Computed values

| Compound | Symmetry | Method | Result |
|---|---|---|---|
| Zr3Cr2C2N3 | I4mm | DFT-PBEsol | volume of the conventional unit cell 220.2 Å³; number of formula units Z 2 |
| RbBaZrNbO6 | F-43m | DFT-r2SCAN | volume of the conventional unit cell 562.4 Å³; number of atoms in the cell 40 |
| magnesium lead sulfide Mg3PbS4 | Pm-3m | DFT-PBEsol | volume of the conventional unit cell 160.2 Å³; number of formula units Z 1 |
| galena (PbS) | Fm-3m | PET-OMAD-S (machine-learned potential) | volume of the conventional unit cell 205.9 Å³; number of atoms in the cell 8 |
| platinum aluminum silicide PtAl6Si2 | P-62m | MS-B86bl | volume of the conventional unit cell 146.7 Å³; number of formula units Z 1; volume per atom 16.30 Å³ |
| SnSiO4 | C2 | DFT-PBE | volume of the conventional unit cell (24 atoms) 442.0 Å³ |
| TaNb2AsP2 | Imm2 | PET-OMAD-S (machine-learned potential) | volume of the conventional unit cell 385.7 Å³; number of atoms in the cell 24; volume per atom 16.07 Å³ |
| PbBiSbTe4 | P21/m | r²SCAN+rVV10 | volume of the conventional unit cell 478.6 Å³; number of atoms in the cell 14 |